Calculated properties

scheelite-type ZrSiO<sub>4</sub>(001) slab, film thickness 10.5 Å by GGA-PBE => surface electron affinity 3.2 eV
HgIn<sub>2</sub>S<sub>2</sub> [No. 164] by r²SCAN+rVV10 with independent particles and HSE06's gap, at long wavelengths => long-wave birefringence by independent particles 0.197, long-wave refractive index by independent particles 2.74
InAl<sub>2</sub>N<sub>3</sub> [No. 9] by PET-MAD-S 1.6 (machine-learned potential) => volume 12 Å³ per atom
BaMnSb<sub>2</sub> [No. 139] by r²SCAN+rVV10 => energy of formation -0.8 eV per atom
InAl<sub>2</sub>P<sub>3</sub> [No. 44] by PBEsol+D3(BJ) => volume 22 Å³ per atom
YGa(110) slab [No. 221] by r2SCAN meta-GGA => surface energy 1.0 J/m²
2H-VTe<sub>2</sub>, isolated sheet, thickness 1 layer by PET-OMat-S (machine-learned potential) (remark: doubtful: it includes the strain energy of another functional's geometry) => cleavage energy 0.0 J/m²
Ni3O4 [Cmmm] by HSE06 hybrid DFT => net moment 0.0 μB per atom
Fe<sub>2</sub>PdCuSb<sub>2</sub>(001) slab [No. 99] by RPBE => adsorption energy of H by RPBE 0.56 eV, adsorption energy of CO by RPBE -0.45 eV, adsorption energy of H less that of CO by RPBE 1.01 eV
NiWMoAl [No. 216] by r2SCAN meta-GGA => volume 14 Å³ per atom
RuWN [No. 129] by GGA-PBEsol => volume 11 Å³ per atom
CeSi<sub>2</sub> [No. 191] by GGA-PBEsol => resistivity at 300 K of a square wire 8 nm wide 21.6 μΩ cm
UON [No. 166] by HSE06 hybrid DFT => calculated band gap 1.3 eV
cubic HgF<sub>2</sub>, pressure: 1.5 GPa by PBE+SOC => hole mass (harmonic mean over directions) 2.235 m_e
Li2MgCd [F-43m] by r2SCAN meta-GGA => density 3.25 g/cm³, energy above competing phases -2 meV/atom, cohesive energy 1.67 eV/atom, states at Fermi level 0.35 per eV per atom
LiSrN [No. 131] by r²SCAN with independent particles and rev-vdW-DF2's gap, where absorption reaches 1 per μm (remark: by direct transitions alone, 0.92 eV above the indirect gap) => photon energy at which absorption reaches 1 per μm 1.17 eV